Within HSE06, Zr3SeCl7 (No. 156) is found to have a calculated Eg (monolayer) of 1.34 eV.
Within HSE06 + SOC, conduction-band electrons in TlNbOBr4 (No. 5) is found to have a peak relaxation-time-normalized power factor at 300 K of 10 ×10¹⁰ W/(m K² s), a peak relaxation-time-normalized power factor at 600 K of 17 ×10¹⁰ W/(m K² s) and a peak relaxation-time-normalized power factor at 900 K of 21 ×10¹⁰ W/(m K² s).